Within r2SCAN, Sc6MgNi2 (space group Immm) is found to have a formation enthalpy of -0.2 eV/atom.
Within r2SCAN, Ag2CuFr3Sb2 (space group C2/m) is found to have a formation enthalpy of -0.3 eV/atom.
A randomly mixed alloy of Hf0.481Zr0.519Se2 (space group P-3m1) was studied in r2SCAN+rVV10, where its formation enthalpy equals -1.6 eV/atom.
O7RuY3 (space group C2221) was studied in r2SCAN, where its formation enthalpy equals -3.0 eV/atom.